Q: What does r2SCAN+rVV10 give for BrS₂SbSn (P2₁/m, monoclinic)?
A: The electrons per atom (filled shells, Sn 5s) is 1.8, the band centre from the valence band top (filled shells, Sn 5s) is -5.29 eV, the electrons per atom (filled shells, Sn 5p) is 1.7, the electrons per atom (filled shells, Sb 5s) is 1.9, the band centre from the valence band top (filled shells, Sb 5s) is -8.08 eV and the electrons per atom (filled shells, Sb 5p) is 2.3.

Task: estimate the DFT (r2SCAN) result for Mg₂Ni₂Sn (Immm, orthorhombic).
Answer: electrons per atom (filled shells, Ni 3d) 9.0, band centre from the Fermi level (filled shells, Ni 3d) -1.74 eV, electrons per atom (filled shells, Sn 5s) 1.6, band centre from the Fermi level (filled shells, Sn 5s) -8.16 eV, electrons per atom (filled shells, Sn 5p) 3.6 and band centre from the Fermi level (filled shells, Sn 5p) -3.65 eV

Task: estimate the DFT (r2SCAN) result for Mg2Ir5AlB2 (P4/mbm).
Answer: electrons per atom (filled shells, Ir 5d) 8.1, band centre from the Fermi level (filled shells, Ir 5d) -3.15 eV, electrons per atom (filled shells, Al 3p) 2.4, band centre from the Fermi level (filled shells, Al 3p) -4.16 eV, electrons per atom (filled shells, B 2p) 2.6 and band centre from the Fermi level (filled shells, B 2p) -5.24 eV

Task: estimate the DFT (r2SCAN) result for HfSe₄Ti₂ (C2/m, monoclinic).
Answer: electrons per atom (filled shells, Hf 5d) 2.8, electrons per atom (filled shells, Ti 3d) 2.9, band centre from the Fermi level (filled shells, Ti 3d) -2.21 eV, electrons per atom (filled shells, Se 4p) 4.6 and band centre from the Fermi level (filled shells, Se 4p) -4.26 eV

Task: estimate the DFT (r2SCAN) result for Ga₂NiPd₆ (Fmmm, orthorhombic).
Answer: electrons per atom (filled shells, Ga 4p) 2.1 and band centre from the Fermi level (filled shells, Ga 4p) -4.21 eV

Q: What does DFT (r2SCAN) give for Al₃Zn₇ (C2/m, monoclinic)?
A: The electrons per atom (filled shells, Zn 3d) is 10, the band centre from the Fermi level (filled shells, Zn 3d) is -7.93 eV, the electrons per atom (filled shells, Al 3p) is 3.1 and the band centre from the Fermi level (filled shells, Al 3p) is -4.33 eV.

Q: What does DFT (r2SCAN) give for GaSc₄Te₃ (P2/c, monoclinic)?
A: The electrons per atom (filled shells, Te 5s) is 1.7, the band centre from the Fermi level (filled shells, Te 5s) is -12.49 eV, the electrons per atom (filled shells, Te 5p) is 4.7 and the band centre from the Fermi level (filled shells, Te 5p) is -4.11 eV.

Q: What does DFT (r2SCAN) give for Eu₂Pt₃Sn₅ (Cmc2₁, orthorhombic)?
A: The electrons per atom (filled shells, Sn 5s) is 1.4, the band centre from the Fermi level (filled shells, Sn 5s) is -7.60 eV, the electrons per atom (filled shells, Sn 5p) is 2.5 and the band centre from the Fermi level (filled shells, Sn 5p) is -3.33 eV.

Q: What does DFT (r2SCAN) give for Mg₂SnSr (P4/nmm, tetragonal)?
A: The electrons per atom (filled shells, Sn 5s) is 1.7, the band centre from the Fermi level (filled shells, Sn 5s) is -7.56 eV, the electrons per atom (filled shells, Sn 5p) is 4.5 and the band centre from the Fermi level (filled shells, Sn 5p) is -2.17 eV.

Task: estimate the DFT (r2SCAN) result for Cu2Zn8Al (C2/m).
Answer: electrons per atom (filled shells, Cu 3d) 9.8, band centre from the Fermi level (filled shells, Cu 3d) -3.53 eV, electrons per atom (filled shells, Zn 3d) 10, band centre from the Fermi level (filled shells, Zn 3d) -8.00 eV, electrons per atom (filled shells, Al 3p) 3.5 and band centre from the Fermi level (filled shells, Al 3p) -4.31 eV

Q: What does DFT (r2SCAN) give for AgCuSe₄Sn (Imma, orthorhombic)?
A: The electrons per atom (filled shells, Ag 4d) is 9.7, the band centre from the Fermi level (filled shells, Ag 4d) is -3.90 eV, the electrons per atom (filled shells, Cu 3d) is 9.5, the band centre from the Fermi level (filled shells, Cu 3d) is -3.07 eV, the electrons per atom (filled shells, Sn 5s) is 1.3 and the band centre from the Fermi level (filled shells, Sn 5s) is -7.94 eV.

Q: What does DFT (r2SCAN) give for morinite (NaCa₂Al₂(PO₄)₂(OH)F₄·2H₂O)?
A: The electrons per atom (filled shells, O 2p) is 5.1, the band centre from the valence band top (filled shells, O 2p) is -2.79 eV, the electrons per atom (filled shells, F 2p) is 5.7 and the band centre from the valence band top (filled shells, F 2p) is -3.48 eV.

Task: estimate the r2SCAN+U result for CoF₃Li₂O (P4₁, tetragonal).
Answer: electrons per atom (filled shells, Co 3d) 6.8, band centre from the valence band top (filled shells, Co 3d) -4.47 eV, electrons per atom (filled shells, O 2p) 5.1, band centre from the valence band top (filled shells, O 2p) -2.17 eV, electrons per atom (filled shells, F 2p) 5.8 and band centre from the valence band top (filled shells, F 2p) -3.55 eV

Q: What does DFT (r2SCAN) give for Y5Sc4 (I4/mmm)?
A: The electrons per atom (filled shells, Y 4d) is 2.2, the band centre from the Fermi level (filled shells, Y 4d) is -0.98 eV, the electrons per atom (filled shells, Sc 3d) is 1.7 and the band centre from the Fermi level (filled shells, Sc 3d) is -0.81 eV.

Task: estimate the r2SCAN+rVV10 result for C₁₃H₁₆N₄O₅ (Cc, monoclinic).
Answer: electrons per atom (filled shells, C 2p) 2.6, band centre from the valence band top (filled shells, C 2p) -5.58 eV, electrons per atom (filled shells, H 1s) 0.6, band centre from the valence band top (filled shells, H 1s) -6.50 eV, electrons per atom (filled shells, O 2p) 4.7 and band centre from the valence band top (filled shells, O 2p) -4.49 eV

Task: estimate the r2SCAN+rVV10 result for C₁₁H₁₁FN₂O (P2₁, monoclinic).
Answer: electrons per atom (filled shells, C 2p) 2.8, band centre from the valence band top (filled shells, C 2p) -4.85 eV, electrons per atom (filled shells, H 1s) 0.7, band centre from the valence band top (filled shells, H 1s) -5.96 eV, electrons per atom (filled shells, O 2p) 4.8 and band centre from the valence band top (filled shells, O 2p) -3.37 eV